Simulation summary

With r²SCAN, we obtain for Al5Co4Fe (P4/mmm) a Δa/a0 in percent at a ΔV/V0 of 1% of 0.29 and a % change in c per 1% change in cell volume of 0.43. With r²SCAN, we obtain for Cu2HgSiSe4 (Pmn21) a Δa/a0 in percent at a ΔV/V0 of 1% of 0.34, a percent change in lattice parameter b per 1% change in volume of 0.38 and a % change in c per 1% change in cell volume of 0.29.